Calculated properties

crystal  symmetry  theory  result
Rb2NpO2F4  C2/m  r2SCAN  density of states effective mass for electrons 17 m_0; NC (300 K) 1.7e+21 cm⁻³; CB1–CB2 separation within the CBM spin channel 0.08 eV; spin splitting between the conduction band edges 0.22 eV; valence band DOS mass 26 m_0; NV (300 K) 3.4e+21 cm⁻³
Ba3TeO4Br2  No. 38  r²SCAN+rVV10  density of states effective mass for electrons 1.8 m_0; NC (300 K) 6.3e+19 cm⁻³; energy difference between the first and second conduction bands 0.80 eV; hole effective mass 3.4 m_0; valence band DOS mass 4.7 m_0; NV (300 K) 2.5e+20 cm⁻³
BaCdPH  No. 166  r2SCAN  density of states effective mass for electrons 0.84 m_0; NC (300 K) 1.9e+19 cm⁻³; energy difference between the first and second conduction bands 1.12 eV; hole effective mass 0.50 m_0; valence band DOS mass 1.1 m_0; NV (300 K) 2.8e+19 cm⁻³
K5HF4  R-3m  r2SCAN  density of states effective mass for electrons 0.56 m_0; NC (300 K) 1e+19 cm⁻³; energy difference between the first and second conduction bands 0.56 eV; hole effective mass 4.5 m_0; valence band DOS mass 6.7 m_0; NV (300 K) 4.3e+20 cm⁻³